First-principles data

Within r²SCAN, the (001) surface of ThOs2SiC in Cmcm is found to have a WF of 3.12 eV.
Within r²SCAN, the (011) surface of Y4Pd3Ge in Pmm2 (outermost layer Y, subsurface Y, Pd and Ge) is found to have a WF of 3.07 eV.
Within r²SCAN, ScAlTeO6 in P-31c is found to have an elastic modulus c11 of 361 GPa, an elastic modulus c12 of 138 GPa, an elastic modulus c13 of 109 GPa, an elastic modulus c33 of 242 GPa, an elastic modulus c44 of 106 GPa and an elastic modulus c15 of 16.5 GPa.
Cd5Te4S in R3m was studied in AMSET without the carriers' screening of phonons (r²SCAN's bands fitted to HSE06's, with spin-orbit coupling), where its AMSET electron drift mobility at T = 600 K equals 137 cm²/Vs, its peak n-type thermoelectric power factor S²σ at 600 K from AMSET equals 3.2 μW/(cm K²), its S (AMSET, ne = 10¹⁹ cm⁻³, T = 600 K) equals -145 μV/K, its peak n-type ZT at 600 K with an assumed lattice thermal conductivity equals 0.17, its AMSET electron mobility along the second-best axis at 600 K equals 138 cm²/Vs and its intrinsic electron–polar-phonon scattering rate at 600 K equals 79.7 per ps.
In2IClBr4 in P1 was studied in r²SCAN+D3(BJ), where its E_f equals -1.20 eV/atom.
Na(NO3)2(O2) in P-1 was studied in HSE06, where its computed VBM–CBM gap equals 0.77 eV.
Within r²SCAN and r²SCAN+rVV10, SiP2Se6 in R3 (remark: signs depend on the cell's orientation) is found to have an electronic term of the EO tensor element r22 of 2.41 pm/V, an electronic term of the EO tensor element r33 of 1.20 pm/V, an electronic term of the EO tensor element r41 of 0.00 pm/V, an electronic term of the EO tensor element r11 of 0.08 pm/V, an electronic term of the EO tensor element r13 of -0.02 pm/V and an electronic term of the EO tensor element r51 of -0.03 pm/V.
Within r²SCAN, MnAu3In in P21/m is found to have a Mn–Au nearest-neighbor distance of 2.71 Å and an Au–In nearest-neighbor distance of 2.83 Å.